Task: estimate the HSE06 + SOC result for free carriers (electrons) in AgAsS [Pnma, orthorhombic].
Answer: thermoelectric power (TEP) at 900 K with doping of 1e+18 per cubic centimetre -231 μV K⁻¹, thermoelectric power (TEP) at 900 K with doping of 1e+19 per cubic centimetre -418 μV K⁻¹, thermoelectric power (TEP) at 900 K with doping of 1e+20 per cubic centimetre -252 μV K⁻¹ and thermoelectric power (TEP) at 900 K with doping of 1e+21 per cubic centimetre -81 μV K⁻¹

Q: What does r2SCAN+U give for Mn2WO6 [Cm]?
A: The formation energy from the elements is -1.92 eV per atom.

Q: What does r2SCAN+rVV10 give for Sr6In2NF [Fm-3m]?
A: The density of states at the Fermi energy is 0.34 per eV per atom.

Q: What does r²SCAN give for Ca2Pt2AlSn3 [Cm]?
A: The formation energy from the elements is -0.82 eV per atom.

Q: What does r²SCAN give for Zr4In [Imma]?
A: The C11 is 143 GPa, the C12 is 55.5 GPa, the C13 is 81.9 GPa, the C22 is 171 GPa, the C23 is 61.4 GPa and the C33 is 149 GPa.

Task: estimate the r2SCAN+rVV10 result for InSe3 (indium selenide) [P1, triclinic] (calculated at 300 K).
Answer: κL along a in a single 100 nm grain 1.7 W m-1 K-1, single-grain lattice thermal conductivity κl (b axis, 100 nm grain) 0.50 W m-1 K-1 and intragrain lattice thermal conductivity along c for a grain size of 100 nm 0.65 W m-1 K-1

Q: What does r²SCAN give for the (111) surface of Cs3SCl [Pnma] (remark: perhaps lowered by a distortion)?
A: The surface energy σ is 0.15 J/m^2.

Q: What does r²SCAN give for La2Rh3Ir3B4 [P2/m]?
A: The C46 is 1.5 GPa.